According to r²SCAN+rVV10, tetragonal AgCu$_{2}$S$_{4}$Sb (I$\bar{4}$, no. 82) has a volume of the conventional unit cell (Z = 2) of 328.5 Å³.
According to DFT (r2SCAN), rhombohedral Cs$_{2}$GeH$_{6}$O$_{6}$ (R$\bar{3}$, no. 148) has a conventional cell volume (hexagonal axes, 45 atoms) of 571.7 Å³.
According to MACE-MPA-0+D3(BJ) (machine-learned potential), monoclinic As$_{4}$GaIn$_{4}$Sb (Cm, no. 8) has a unit-cell volume of 572.4 Å³, a number of formula units Z of 2 and a volume per atom of 28.62 Å³.
At the hybrid DFT (HSE06) level, hexagonal LuO$_{2}$Rb (P6$_{3}$/mmc, no. 194) shows a cell volume (8 atoms) of 130.9 Å³.
According to DFT (r2SCAN), YScMg6 (P-43m) has a cell volume V of 780.2 Å³ and a number of formula units Z of 4.
According to DFT (r2SCAN), rhombohedral Ca$_{2}$LuNi$_{9}$ (R$\bar{3}$m, no. 166) has a unit cell volume (hexagonal axes, Z = 3) of 501.5 Å³ and a volume per atom of 13.93 Å³.
According to DFT (r2SCAN), Ca2EuPd4As4 (Pmmm) has a conventional cell volume of 223.7 Å³ and a number of formula units Z of 1.
At the vdW-DF-cx level, monoclinic ordered Ba$_{0.5}$Ca$_{0.5}$N$_{6}$ (Pm, no. 6) shows a unit cell volume of 201.1 Å³ and a number of atoms in the cell of 14.
At the HISS level, orthorhombic Au$_{5}$Cu$_{3}$In (Imm2, no. 44) shows a conventional cell volume (Z = 2) of 290.9 Å³.
At the r²SCAN+U level, hexagonal cobalt dioxide (CoO$_{2}$) (P$\bar{6}$2c, no. 190) shows a unit-cell volume of 275.2 Å³ and a number of atoms in the cell of 18.
At the DFT-PBEsol level, dhcp aluminum (P6$_{3}$/mmc, no. 194) shows a conventional cell volume of 64.93 Å³ and a number of atoms in the cell of 4.
At the MS-PBEl level, hexagonal Ga$_{2}$PtRhTi$_{2}$ (P$\bar{6}$m2, no. 187) shows a unit-cell volume of 89.12 Å³, a number of atoms in the cell of 6 and a volume per atom of 14.85 Å³.
At the DFT (r2SCAN) level, tetragonal BaCdNaSb (P4/nmm, no. 129) shows a unit-cell volume (Z = 2) of 266.6 Å³ and a volume per atom of 33.33 Å³.
At the DFT-PBEsol level, β-molybdenum(VI) oxide shows a cell volume V (Z = 4) of 213.1 Å³.
According to DFT-PBEsol, cubic Au$_{2}$Ge (Fd$\bar{3}$m, no. 227) has a volume of the unit cell of 457.6 Å³ and a number of atoms in the cell of 24.
At the SOGGA11 level, hexagonal HfMn$_{5}$O$_{6}$ (P$\bar{6}$, no. 174) (remark: not the ground state) shows a unit-cell volume of 147.3 Å³ and a number of atoms in the cell of 12.
At the DFT (LDA) level, beta-GaS (P63/mmc) shows a unit cell volume of 165.4 Å³, a number of formula units Z of 4 and a volume per atom of 20.67 Å³.
According to DFT (r2SCAN), Bi6CdO4(PO4)4 (P-1) has a volume of the conventional unit cell (31 atoms) of 417.3 Å³.
At the SevenNet-l3i5+D3(BJ) (machine-learned potential) level, trigonal Cd$_{2}$H$_{2}$O$_{3}$ (P$\bar{3}$m1, no. 164) shows a volume of the conventional unit cell of 78.95 Å³, a number of atoms in the cell of 7 and a volume per atom of 11.28 Å³.
At the DFT (r2SCAN) level, CaCdSi (P4/nmm) shows a volume of the unit cell (6 atoms) of 139.2 Å³.
According to DFT (LDA), GaVSe4 (Pnc2) has a unit cell volume of 238.6 Å³ and a number of formula units Z of 2.
At the GFN1-xTB (tight binding) level, GaAlP2 (P-4m2) shows a conventional cell volume of 87.69 Å³ and a number of atoms in the cell of 4.
At the DFT (r2SCAN) level, rhombohedral AlCr$_{3}$Mg$_{2}$S$_{8}$ (R$\bar{3}$m, no. 166) shows a unit-cell volume (hexagonal axes, Z = 3) of 790.9 Å³ and a volume per atom of 18.83 Å³.
According to DFT-PBE, tetragonal AlGeW (I4mm, no. 107) has a cell volume (6 atoms) of 91.92 Å³.
According to DFT-PBEsol, trigonal Al$_{2}$N$_{3}$Sc (P3m1, no. 156) has a unit-cell volume of 70.16 Å³ and a number of atoms in the cell of 6.
According to DFT (r2SCAN), monoclinic Co$_{4}$Ir$_{4}$Nb$_{3}$Rh (P2/m, no. 10) has a volume of the conventional unit cell of 162.2 Å³ and a number of atoms in the cell of 12.
According to DFT-PBEsol, orthorhombic B$_{2}$FeNi$_{3}$ (Fmm2, no. 42) (remark: not the ground state) has a cell volume of 204.9 Å³ and a number of formula units Z of 4.
At the DFT (r2SCAN) level, tetragonal AgAl$_{2}$Ti (P4/mmm, no. 123) shows a conventional cell volume (4 atoms) of 63.80 Å³.
According to r²SCAN+U+rVV10, orthorhombic Bi$_{2}$CoO$_{5}$ (Pmc2$_{1}$, no. 26) has a unit cell volume of 422.1 Å³ and a number of atoms in the cell of 32.
According to DFT (r2SCAN), BaCuP (P-6m2) has a unit cell volume (Z = 1) of 69.69 Å³ and a volume per atom of 23.23 Å³.
At the HSEsol level, monoclinic Al$_{6}$Ba$_{16}$CuNbS$_{40}$Sb$_{8}$ (Cm, no. 8) shows a cell volume V (144 atoms) of 3763 Å³.
According to PET-MAD-S 1.6 (machine-learned potential), ZnSnPAs (I212121) has a unit cell volume of 383.3 Å³ and a number of atoms in the cell of 16.